Computed values

Calculations on monoclinic Ti$_3$NiSi$_3$ (C2/m, monoclinic) with r²SCAN yield a colour CIELAB (L*) of 75, a colour CIELAB (a*) of 2, a colour CIELAB (b*) of 1 and a colour CIELAB (C*) of 2.
With GGA-PBEsol, we obtain for tetragonal HfCo$_3$Zn$_2$ (P4/mmm, tetragonal) (constrained to the VCo$_3$Zn$_2$ lattice) a density of states within about 0.2 eV of the Fermi level of 0.484 states/eV per atom.